Simulation summary

monoclinic Ta2Ir2SnSi (Pm, No. 6)
functional: HSE
calculated band gap: 1.48 eV

LaRhPdAs2 (P4/nmm)
functional: HSE
calculated band gap: 0.00 eV